| Compound | Space group | Case | Method | Remark | Result |
|---|---|---|---|---|---|
| Heusler Co2MnSb | - | - | DFT (r2SCAN) | - | colour CIELAB (L*) 75; colour CIELAB (a*) -6; colour CIELAB (b*) -3; colour CIELAB (C*) 6 |
| tetragonal FeS | P4/nmm | +1% strain applied along the [100] axis | rVV10 | - | density of states within about 0.2 eV of the Fermi level 0.548 states/eV per atom; mean Fermi velocity 2.972 10⁵ m/s; energy relative to the unstrained cell 0.415 meV/atom; uniaxial stress, positive in tension 0.906 GPa |
| La5Ir19P12 | P-62m | - | DFT (r2SCAN) | - | shear modulus 78.1 GPa; Young's modulus 209 GPa; Poisson ratio 0.34; density 13.8 g/cm³; hydrostatic bulk modulus 216 GPa; universal anisotropy index 0.04 |
| tetragonal Sr2MnPt4Ge3 | P-4m2 | - | DFT (r2SCAN) | - | field gradient Vzz (Sr) 1.33 ×10²¹ V/m²; field gradient's asymmetry (Sr) 0.37; quadrupole coupling size (Sr) 9.84 MHz; highest NQR line (Sr) 1.62 MHz; field gradient Vzz (Mn) 3.37 ×10²¹ V/m²; field gradient's asymmetry (Mn) 0.00 |
| orthorhombic Bi3NF6 | Pbcm | - | DFT (r2SCAN) | - | hole mass (along b) 0.36 m_e |
| trigonal BaGeV2O8 | P-3 | - | DFT (r2SCAN) | - | quadrupole coupling size (Ge) 4.67 MHz; highest NQR line (Ge) 0.778 MHz; field gradient Vzz (V) 1.08 ×10²¹ V/m²; field gradient's asymmetry (V) 0.00; quadrupole coupling size (V) 1.35 MHz; highest NQR line (V) 0.290 MHz |
| orthorhombic C5H3NI2 | Fmm2 | - | r2SCAN+rVV10 | - | hole mass (along b) 0.48 m_e; hole mass (along a) 1.7 m_e; hole mass (along c) 5.8 m_e |
| Ca4PNSe | Cmcm | holes | HSE06 + SOC | - | Seebeck coefficient at 900 K (doping 1e+18 per cm³) 642 μV/K; Seebeck coefficient at 900 K (doping 1e+19 per cm³) 445 μV/K; Seebeck coefficient at 900 K (doping 1e+20 per cm³) 256 μV/K; Seebeck coefficient at 900 K (doping 1e+21 per cm³) 109 μV/K |
| orthorhombic Ra2Al2O5 | Ima2 | - | DFT (r2SCAN) | - | electron mass (along a) 0.29 m_e; electron mass (along b) 0.42 m_e; electron mass (along c) 0.43 m_e |
| Ba3CdTa2O9 | P-3m1 | Ba vacancy, site 2d at 1/3 2/3 0.34, in the growth that favours it most | r2SCAN with HSE06 band edges | further charges may be stable | formation energy with Fermi level at valence band top (charge +2) 1.97 eV; formation energy with Fermi level at valence band top (charge 0) 3.52 eV; formation energy with Fermi level at valence band top (charge -1) 4.18 eV; formation energy with Fermi level at valence band top (charge -2) 5.18 eV |
| triclinic TlHg2InBr4 | P1 | - | r2SCAN+rVV10 shifted to the HSE06 gap | - | refractive index at 589 nm (at 9° from c) 2.38; refractive index at 589 nm (at 10° from b) 2.54; refractive index at 589 nm (nearly perpendicular to the bc plane) 2.85 |
| Na2HP3O9 | P-1 | - | DFT (r2SCAN) | - | shear modulus 19.6 GPa; Young's modulus 49.0 GPa; Poisson ratio 0.25; density 2.53 g/cm³; hydrostatic bulk modulus 30.3 GPa; universal anisotropy index 1.4 |
| orthorhombic Ni5Ir2Ga | Fmmm | - | DFT (r2SCAN) | - | magnetisation 0.52 T; spin polarisation at Fermi level -27 % |
| beta-Ga2O3 | C2/m | Be on Ga's site next to N on O's site | hybrid DFT (HSE06) | - | metastable transition level above valence band (0/-1) 2.00 eV; metastable transition level below conduction band (0/-1) 2.18 eV |
| monoclinic Ti2Nb5Mo4 | C2/m | - | DFT (r2SCAN) | metallic, and in good metals electrons carry most of the heat | bulk over shear modulus 5.34; longitudinal sound speed 5.21 km/s; transverse sound speed 2.02 km/s; mean sound speed 2.29 km/s; Debye temperature 266 K; minimum lattice thermal conductivity 0.78 W/(m K) |
| monoclinic AuAlTe2 | Cc | - | r2SCAN+rVV10 | - | energy above hull 44 meV/atom; cohesive energy 3.45 eV/atom; density 6.64 g/cm³; formation energy with spin-orbit coupling -0.291 eV/atom |